With r2SCAN with HSE06 band edges, we obtain for a vanadium substitutional on hafnium in cubic Hf₃N₄ a charge-state transition level (+/0) referenced to the VBM of 0.56 eV, a charge-state transition level (+/0) under the CBM of 1.39 eV, a charge-state transition level (0/−) referenced to the VBM of 1.19 eV, a charge-state transition level (0/−) under the CBM of 0.75 eV and a charge-state transition level (−/2−) referenced to the VBM of 1.81 eV.
With r2SCAN+U, we obtain for HKMnO₁₀P₃ (P1̄, triclinic) a bulk/shear modulus ratio of 0.88, a speed of sound (longitudinal) of 4.61 km s⁻¹, a shear-wave speed cs of 3.10 km s⁻¹, a mean sound speed of 3.38 km s⁻¹, a Debye temp. of 426 K and a minimum phonon thermal conductivity of 1.1 W/(m K).